Computed values

LaMnN2 (space group P1, #1) by r²SCAN → unit cell volume (12 atoms) 178.6 Å³, volume per atom 14.88 Å³
Y3Pt2Ga9 (space group Immm, #71) by r²SCAN → unit cell volume (28 atoms) 511.8 Å³, volume per atom 18.28 Å³
SrAuSn3 (space group I4mm) by r²SCAN → unit cell volume 278.0 Å³, number of formula units Z 2
TaMoO5 (space group Pmma, #51) by GGA-PBEsol → unit cell volume (Z = 2) 171.5 Å³